Simulation summary

PBEsol+DMFT gives CoTiSi (#62) (uniaxial strain ε = -2% along [100]) a Sommerfeld coefficient γ of 7.917 mJ/(mol K²).
PBEsol+DMFT predicts that PdRuP (#216) has a Sommerfeld coefficient γ of 3.240 mJ/(mol K²).
DFT-r2SCAN gives PdTi$_{3}$C (#140) an E_above_hull of 11 meV atom⁻¹, an E$_{coh}$ of 5.84 eV atom⁻¹, a total DOS at the Fermi energy of 0.42 per eV per atom, a bare Sommerfeld coefficient of 4.95 mJ/(mol K²) and a crystallographic density D$_{x}$ of 6.13 g/cm³.
DFT-r2SCAN gives Sn$_{6}$In$_{2}$Ba (#71) an E_above_hull of 158 meV atom⁻¹, an E$_{coh}$ of 3.03 eV atom⁻¹, a total DOS at the Fermi energy of 0.43 per eV per atom, a bare Sommerfeld coefficient of 9.09 mJ/(mol K²), a crystallographic density D$_{x}$ of 6.19 g/cm³ and a ΔE$_{f}$ with SOC of -0.100 eV atom⁻¹.
DFT-r2SCAN gives gurimite (V$_{2}$Ba$_{3}$O$_{8}$) a mass density at 300 K of 5.07 g/cm³, a bulk modulus without zero-point or thermal effects of 78 GPa, an inverse compressibility at 0 K of 76 GPa, an inverse compressibility at 300 K of 72 GPa, an isobaric heat capacity at 300 K of 260 J/(mol K) and a specific heat (300 K) of 0.406 kJ/(kg K). As measured, V2Ba3O8 (R-3m) has a density of 5.14 g/cm³ (hexagonal, 298 K).
DFT-r2SCAN gives Au$_{2}$Sr$_{4}$N (#139) an E_above_hull of 72 meV atom⁻¹, an E$_{coh}$ of 3.38 eV atom⁻¹, a total DOS at the Fermi energy of 0.42 per eV per atom, a bare Sommerfeld coefficient of 7.00 mJ/(mol K²), a crystallographic density D$_{x}$ of 6.11 g/cm³ and a ΔE$_{f}$ with SOC of -0.686 eV atom⁻¹.
DFT-r2SCAN gives HfZrNi2Pd2In2 (P-4m2) an E_above_hull of 54 meV atom⁻¹, an E$_{coh}$ of 4.85 eV atom⁻¹, a total DOS at the Fermi energy of 0.67 per eV per atom, a bare Sommerfeld coefficient of 12.56 mJ/(mol K²), a crystallographic density D$_{x}$ of 10.4 g/cm³ and a ΔE$_{f}$ with SOC of -0.559 eV atom⁻¹.
PBEsol+DMFT predicts that the (0001) face of AlTi (#166) (d$_{slab}$ = 9.1 Å) has a Sommerfeld coefficient γ of 2.602 mJ/(mol K²).
DFT-r2SCAN gives Hf3CP2 (P-3m1) an E_above_hull of 100 meV atom⁻¹, an E$_{coh}$ of 6.80 eV atom⁻¹, a total DOS at the Fermi energy of 0.30 per eV per atom, a bare Sommerfeld coefficient of 4.20 mJ/(mol K²), a crystallographic density D$_{x}$ of 10.55 g/cm³ and a ΔE$_{f}$ with SOC of -1.216 eV atom⁻¹.
DFT-PBEsol gives MgB$_{2}$GeO$_{6}$ (#148) a lowest Γ-point phonon frequency excluding acoustic modes (imaginary reported as negative) of 260.2 cm^-1, an orientationally averaged electronic relative permittivity ε$_{r}$,∞ of 3.373, an average linear CTE at 300 K of 7.166 ×10⁻⁶ K⁻¹, an average Grüneisen parameter at 300 K of 1.144, a heat capacity at constant pressure (300 K) of 152.1 J/(mol K) and an entropy at 298.15 K of 116.8 J/(mol K).
DFT-r2SCAN gives Cr$_{4}$Ti$_{2}$Si$_{3}$C$_{3}$ (#15) an E_above_hull of 86 meV atom⁻¹, an E$_{coh}$ of 5.40 eV atom⁻¹, a total DOS at the Fermi energy of 0.46 per eV per atom, a bare Sommerfeld coefficient of 13.2 mJ/(mol K²) and a crystallographic density D$_{x}$ of 5.25 g/cm³.
self-consistent phonons (a learned potential corrected by r2SCAN+rVV10, on DFT's structure as the potential relaxed it when warm) gives Sr$_{5}$As$_{4}$ (#64) (temperature: 300) a SCPH phonon free energy at 300 K using a machine-learned potential corrected to r2SCAN of -47.1 meV atom⁻¹, a SCPH phonon entropy S$_{ph}$(300 K) from an ML potential with an r²SCAN correction of 367.2 J/(mol K), a dynamical stabilization temperature (SCPH, r2SCAN-corrected potential) of 0.0 K and a degree of anharmonicity σ at 300 K from SCPH with a machine-learned potential corrected to r2SCAN, neglecting zero-point vibrations of 0.21.
DFT-r2SCAN predicts that Al$_{3}$U (#221) has an E_above_hull of 0.0 meV atom⁻¹, an E$_{coh}$ of 4.34 eV atom⁻¹, a total DOS at the Fermi energy of 0.50 per eV per atom, a bare Sommerfeld coefficient of 4.68 mJ/(mol K²), a crystallographic density D$_{x}$ of 6.72 g/cm³ and a ΔE$_{f}$ with SOC of -0.289 eV atom⁻¹. In the lab, it shows a Sommerfeld coefficient of 41.6 mJ/(mol K²) (compacted powder, fit over 1.3 to 13 K, adiabatic calorimetry), a density of 6.8 g/cm³ (theoretical density) and a formation enthalpy of -114.3 kJ/mol.
DFT-r2SCAN gives AuPt$_{4}$P (#15) an E_above_hull of 81 meV atom⁻¹, an E$_{coh}$ of 5.10 eV atom⁻¹, a total DOS at the Fermi energy of 0.42 per eV per atom, a bare Sommerfeld coefficient of 5.94 mJ/(mol K²), a crystallographic density D$_{x}$ of 17.25 g/cm³ and a ΔE$_{f}$ with SOC of -0.147 eV atom⁻¹.
PBEsol+DMFT predicts that NiSeS (#198) has a Sommerfeld coefficient γ of 8.730 mJ/(mol K²).
PBEsol+DMFT predicts that Cr3Si-type Mo$_{3}$Si has a Sommerfeld coefficient γ of 4.932 mJ/(mol K²).
DFT-r2SCAN predicts that Pd$_{5}$Co (#155) has an E_above_hull of 43 meV atom⁻¹, an E$_{coh}$ of 4.18 eV atom⁻¹, a total DOS at the Fermi energy of 1.19 per eV per atom, a bare Sommerfeld coefficient of 16.80 mJ/(mol K²) and a crystallographic density D$_{x}$ of 11.24 g/cm³.
DFT-r2SCAN predicts that Rb2AlU3O12 (R-3m) has an E_above_hull of 94 meV atom⁻¹, an E$_{coh}$ of 6.05 eV atom⁻¹, a total DOS at the Fermi energy of 0.48 per eV per atom, a bare Sommerfeld coefficient of 20.3 mJ/(mol K²), a crystallographic density D$_{x}$ of 5.95 g/cm³ and a ΔE$_{f}$ with SOC of -3.018 eV atom⁻¹.
DFT-r2SCAN predicts that Pd$_{6}$SrAs$_{2}$ (#123) has an E_above_hull of 83 meV atom⁻¹, an E$_{coh}$ of 4.07 eV atom⁻¹, a total DOS at the Fermi energy of 0.61 per eV per atom, a bare Sommerfeld coefficient of 13.05 mJ/(mol K²) and a crystallographic density D$_{x}$ of 9.05 g/cm³.
PBEsol+DMFT predicts that WCo3 (R-3m) has a Sommerfeld coefficient γ of 16.708 mJ/(mol K²).
DFT-r2SCAN predicts that Zn$_{9}$SrBa$_{2}$ (#166) has an E_above_hull of 64 meV atom⁻¹, an E$_{coh}$ of 1.78 eV atom⁻¹, a total DOS at the Fermi energy of 0.46 per eV per atom, a bare Sommerfeld coefficient of 13.0 mJ/(mol K²) and a crystallographic density D$_{x}$ of 5.88 g/cm³.
r2SCAN+rVV10 gives Bi$_{2}$Cd (#12) an E_above_hull of 91 meV atom⁻¹, an E$_{coh}$ of 2.05 eV atom⁻¹, a total DOS at the Fermi energy of 0.49 per eV per atom, a bare Sommerfeld coefficient of 3.45 mJ/(mol K²), a crystallographic density D$_{x}$ of 9.86 g/cm³ and a ΔE$_{f}$ with SOC of 0.092 eV atom⁻¹.
DFT-r2SCAN gives Al$_{2}$GaN$_{2}$P (#4) a lowest Γ-point phonon frequency excluding acoustic modes (imaginary reported as negative) of 145.8 cm^-1, an average linear CTE at 300 K of 3.546 ×10⁻⁶ K⁻¹, an average Grüneisen parameter at 300 K of 0.730, a heat capacity at constant pressure (300 K) of 108.00 J/(mol K) and an entropy at 298.15 K of 91.98 J/(mol K).
DFT-r2SCAN predicts that CuCo$_{4}$Sc (#216) has an E_above_hull of 71 meV atom⁻¹, an E$_{coh}$ of 4.55 eV atom⁻¹, a total DOS at the Fermi energy of 0.74 per eV per atom, a bare Sommerfeld coefficient of 10.38 mJ/(mol K²) and a crystallographic density D$_{x}$ of 7.52 g/cm³.